## FeSi (space group Pm-3m)
WC results
remark: doubtful: the average over energy may be far from the value at the Fermi level itself, and can even change the other way
DOS near EF (about ±0.4 eV): 0.491 states/eV per atom

## PtHg (space group P4/mmm)
DFT-r2SCAN results
Re(ε) at 633 nm: -3.0
imaginary relative permittivity (2nk) at 633 nm: 15